Simulation summary

Compound, Symmetry, Method, Result
La6In2N, Fm-3m, PET-OMat-S (machine-learned potential), unit-cell volume (36 atoms) 1090 Å³
ZrTa2W, P4/mmm, r2SCAN, unit-cell volume (4 atoms) 74.49 Å³
Ti2Fe7, Fmmm, PBEsol, unit-cell volume (Z = 4) 422.6 Å³
ZnCdSeTe, "P3m1, #156", PET-OMat-S (machine-learned potential), unit-cell volume 357.3 Å³; number of atoms in the cell 12; volume per atom 29.77 Å³